r2SCAN predicts that OsO2Cl (Cmcm) has a solar absorptance αs (flat surface) of 45 % and a visible light transmittance of a film 20 nm thick of 50 %.
r2SCAN+U predicts that CuCoF₆ (C2, monoclinic) has a net magnetization of 0.25 μB per atom.
PBE0@PBE predicts that NaTlO2 (R-3m) (at 1.5 GPa) has a calculated direct gap Eg,dir of 2.604 eV.
PET-OMat-S (machine-learned potential) gives ordered Ga₀.₅Al₀.₅N (P4/mmm, tetragonal) (at 20 GPa) a Tr(κL)/3 at 300 K of 46.02 W m-1 K-1, a lattice thermal conductivity perpendicular to the c axis at 300 K of 48.79 W m-1 K-1, a c-axis phonon thermal conductivity κph at T = 300 K of 40.46 W m-1 K-1 and an isotopically pure lattice thermal conductivity κ_pure at 300 K, averaged over x, y and z of 46.66 W m-1 K-1.
r2SCAN predicts that TlAuO₂ (Cmcm, orthorhombic) has a mass per unit volume of 9.41 g/cc, a formation energy with respect to competing phases of 139 meV/atom and a cohesion energy of 3.20 eV per atom.
r2SCAN+rVV10 predicts that KCrO2F3 (Pmm2) has a mass per unit volume of 2.75 g/cc, a formation energy with respect to competing phases of 207 meV/atom and a cohesion energy of 4.12 eV per atom.
r2SCAN gives LaRhAs (P6₃/mmc, hexagonal) a heat of formation of -1.26 eV per atom.
r2SCAN+rVV10 predicts that Na4WMo3O14 (P1) has a net magnetization of 0.00 μB per atom.
r2SCAN gives Rb₂BaPo₂ (P3̄m1, trigonal) an average volume per atom of 50.1 Å^3/atom.
PBEsol gives AlB2-type ScB₂ (P6/mmm, hexagonal) (at 5 GPa) a volume change of -2.369 %.
PBE gives Dy3S3I2Br (C2/m) a mass per unit volume of 5.00 g/cc and a formation energy with respect to competing phases of 40 meV/atom.
G0W0 with spin-orbit coupling gives Cs₂NaAcCl₆ (Fm3̄m, cubic) a calculated bandgap energy of 8.14 eV.
r2SCAN gives MgNi₂As (Fm3̄m, cubic) a mass per unit volume of 7.08 g/cc, a formation energy with respect to competing phases of 226 meV/atom, a cohesion energy of 3.64 eV per atom and a DOS at EF of 0.50 per eV per atom.
r2SCAN gives CsCl-type MgSc a DOS within ~0.2 eV of EF of 1.066 states/eV per atom, a direction-averaged ωp of 4.521 eV and a product of resistivity and electron mean free path, averaged over directions of 10.03 10⁻¹⁶ Ω m².
r2SCAN predicts that Be₂(CO₃)F₂ (Cmm2, orthorhombic) has a mass per unit volume of 1.96 g/cc and a cohesion energy of 5.78 eV per atom.
r2SCAN+rVV10 gives Ge₄AsPS₄ (C2/m, monoclinic) a mass per unit volume of 4.05 g/cc, a formation energy with respect to competing phases of 54 meV/atom and a cohesion energy of 3.73 eV per atom.